InB3O6 [C2] by PBEsol → conventional cell volume (20 atoms) 245.5 Å³, volume per atom 12.28 Å³
AlGa5N6 [No. 8] by GFN1-xTB (tight binding) → unit-cell volume 307.4 Å³, number of atoms in the cell 24, volume per atom 12.81 Å³
Al3Mo2 [No. 139] by PET-MAD-S 1.6 (machine-learned potential) → volume of the unit cell (Z = 2) 153.8 Å³
TiPt3 [I4/mmm] by HSE06 → unit cell volume 119.8 Å³, number of atoms in the cell 8
Mg3HgS4 [P-43m] by PBEsol → cell volume V 185.5 Å³, number of formula units Z 1
Cu6Pd25S14Tl [No. 6] by r2SCAN → unit cell volume 721.3 Å³, number of atoms in the cell 46, volume per atom 15.68 Å³
O2RbSc [No. 194] by r2SCAN → cell volume 117.0 Å³, number of formula units Z 2
NaPbSb [No. 129] by r2SCAN → unit cell volume 205.2 Å³, number of atoms in the cell 6, volume per atom 34.20 Å³
C2V2Zr [No. 166] by r²SCAN-L → volume of the unit cell (hexagonal axes, Z = 3) 178.1 Å³
FeO2Rb [No. 194] by r2SCAN → unit cell volume 308.6 Å³, number of formula units Z 4, volume per atom 19.29 Å³
BiBr4Cl2InRb2 [No. 1] by PBEsol → conventional cell volume (10 atoms) 370.9 Å³
BiS2Tl [No. 166] by PBE → unit cell volume (hexagonal axes) 334.1 Å³, number of formula units Z 3